DFT results

formula  symmetry  method  result
AuGaTe$_{2}$  P1, #1  DFT (PBEsol)  volume of the unit cell 222.9 Å³; number of formula units Z 2
TaZn7  Fm-3m  r2SCAN meta-GGA  volume of the unit cell (32 atoms) 473.1 Å³
Ni2GeSi  Pmm2  WC  volume of the unit cell 48.71 Å³; number of atoms in the cell 4
Y$_{6}$Si$_{3}$Te$_{2}$S  C2/m, #12  r2SCAN meta-GGA  volume of the unit cell 620.0 Å³; number of atoms in the cell 24
Hf$_{2}$CoNi$_{3}$Si$_{4}$  C222, #21  DFT (PBEsol)  volume of the unit cell (Z = 2) 263.3 Å³; volume per atom 13.16 Å³
Sr$_{6}$Mg$_{20}$In$_{3}$  R$\bar{3}$m, #166  r2SCAN meta-GGA  volume of the unit cell (hexagonal axes, Z = 3) 2417 Å³
Ti$_{8}$Fe$_{3}$Ag  P4/mmm, #123  EAM (force field)  volume of the unit cell (12 atoms) 190.9 Å³
ordered Hf$_{0.8}$Zr$_{0.2}$S$_{1.6}$Te$_{0.4}$  C2/m, #12  r²SCAN+D3(BJ)  volume of the unit cell (30 atoms) 743.0 Å³
BaTm2NiO5  Immm  r²SCAN+U  volume of the unit cell 237.6 Å³; number of atoms in the cell 18
La$_{2}$MoN$_{3}$  P2$_{1}$/m, #11  r2SCAN meta-GGA  volume of the unit cell (Z = 2) 178.9 Å³
Sr2Pt4Si3  I-4m2  DFT (PBEsol)  volume of the unit cell 343.0 Å³; number of atoms in the cell 18; volume per atom 19.06 Å³
Na$_{3}$Ba$_{3}$P$_{2}$Sb  P$\bar{6}$2m, #189  r²SCAN+D4  volume of the unit cell (9 atoms) 271.8 Å³
GaHf$_{27}$Zr$_{26}$N$_{54}$  P$\bar{1}$, #2  r2SCAN meta-GGA  volume of the unit cell 1275 Å³; number of atoms in the cell 108
HfTaNbWSi2  Amm2  r2SCAN meta-GGA  volume of the unit cell (24 atoms) 388.5 Å³
ScCu$_{3}$  I4/mmm, #139  r2SCAN meta-GGA  volume of the unit cell (Z = 2) 111.0 Å³; volume per atom 13.87 Å³
γ-Sr$_{2}$GeSe$_{4}$  -  r2SCAN meta-GGA  volume of the unit cell 824.3 Å³; number of atoms in the cell 28